Calculated properties

Task: estimate the PBEsol result for La3NiN (space group #62).
Answer: minimum plasma frequency over all directions 1.88 eV, ħω_p (largest principal component) 2.25 eV, rms Fermi velocity 2.10 10⁵ m/s, ρλ 27.3 10⁻¹⁶ Ω m², resistivity times electron mean free path along the axis where the product is smallest 22.7 10⁻¹⁶ Ω m² and resistivity × electron MFP, worst axis 30.8 10⁻¹⁶ Ω m²